{"compound": "Sr4As2O", "space_group": "I4/mmm", "method": "r2SCAN", "unit cell volume (14 atoms) [Å³]": 384.4}
{"compound": "orthorhombic Ta2WMoP4", "space_group": "Pmm2", "method": "PBEsol", "unit cell volume [Å³]": 118.6, "number of formula units Z": 1, "volume per atom [Å³]": 14.82}
{"compound": "Ti3Si5Ge", "space_group": "C2", "method": "PET-MAD-S 1.6 (machine-learned potential)", "unit cell volume [Å³]": 254.9, "number of formula units Z": 2}
{"compound": "cubic TlZnF3", "space_group": "Pm-3m", "method": "r2SCAN", "unit cell volume (5 atoms) [Å³]": 69.98}
{"compound": "trigonal CaScNb2N4", "space_group": "P-3m1", "method": "r2SCAN", "unit cell volume [Å³]": 91.20, "number of atoms in the cell": 8, "volume per atom [Å³]": 11.40}
{"compound": "YInN2", "space_group": "P3m1", "method": "AM05", "unit cell volume [Å³]": 66.27, "number of atoms in the cell": 4, "volume per atom [Å³]": 16.57}
{"compound": "cubic CoPt7", "space_group": "Fm-3m", "method": "r2SCAN", "unit cell volume (Z = 4) [Å³]": 478.8, "volume per atom [Å³]": 14.96}
{"compound": "rhombohedral zinc metastannate (ZnSnO3)", "space_group": "R32", "method": "rigid-ion Morse (force field)", "unit cell volume (hexagonal axes) [Å³]": 334.3, "number of atoms in the cell": 30, "volume per atom [Å³]": 11.14}
{"compound": "CsSrVO4", "space_group": "Cmcm", "method": "PBE", "unit cell volume [Å³]": 524.7, "number of formula units Z": 4}
{"compound": "monoclinic lead sesquioxide (Pb2O3)", "space_group": "P21/c", "method": "MACE-MPA-0 (machine-learned potential)", "unit cell volume [Å³]": 327.9, "number of formula units Z": 4}
{"compound": "rhombohedral potassium hexafluoroarsenate (KAsF6)", "space_group": "R-3m", "method": "WC", "unit cell volume (hexagonal axes) [Å³]": 363.3, "number of formula units Z": 3}
{"compound": "MgCd5S3Se3", "space_group": "Pm", "method": "PBEsol", "unit cell volume [Å³]": 313.0, "number of formula units Z": 1}
{"compound": "tetragonal Pd5AgSe", "space_group": "P4/mmm", "method": "r2SCAN", "unit cell volume [Å³]": 113.4, "number of formula units Z": 1}
{"compound": "tetragonal CuNiTe2", "space_group": "P-4m2", "method": "r2SCAN+rVV10", "unit cell volume [Å³]": 85.92, "number of atoms in the cell": 4}
{"compound": "monoclinic PtPdSi2", "space_group": "P21/m", "method": "r2SCAN", "unit cell volume (8 atoms) [Å³]": 119.4}
{"compound": "orthorhombic Ag2YTe2F", "space_group": "Cmmm", "method": "BLYP", "unit cell volume [Å³]": 337.3, "number of atoms in the cell": 12}